First-principles data

Co5 Ga1 Mn4 in P4/mmm, tetragonal by r2SCAN meta-GGA -> mean formation energy of a set of vacancies 1.16 eV
Ge3 Sc1 Ta4 in I4/mcm, tetragonal by r2SCAN meta-GGA -> mean formation energy of a set of vacancies 1.94 eV
Co6 Fe5 Mn1 in Immm, orthorhombic by r2SCAN meta-GGA -> mean formation energy of a set of vacancies 2.14 eV
Sb4 Sn3 Sr1 in Pnma, orthorhombic by r²SCAN+rVV10 -> mean formation energy of a set of vacancies 1.30 eV
Ca1 Ge6 Rh4 in I-42m, tetragonal by r2SCAN meta-GGA -> mean formation energy of a set of vacancies 1.43 eV
Co3 Pt5 in Cmmm, orthorhombic by r2SCAN meta-GGA -> mean formation energy of a set of vacancies 1.41 eV
NiIrGe2 in Pmn21 by r2SCAN meta-GGA -> mean formation energy of a set of vacancies 1.85 eV
ordered SrGa1.5Al0.5 in P-6m2, hexagonal by r2SCAN meta-GGA -> mean formation energy of a set of vacancies 1.88 eV